| Formula | Symmetry | Functional | Spectral reflectance R(λ) at 450 nm [%] | Spectral reflectance R(λ) at 550 nm [%] | Spectral reflectance R(λ) at 633 nm [%] | Spectral reflectance R(λ) at 650 nm [%] |
|---|---|---|---|---|---|---|
| Mg14BiSb | P-6m2, no. 187 | DFT-r2SCAN | 83 | 84 | 81 | 80 |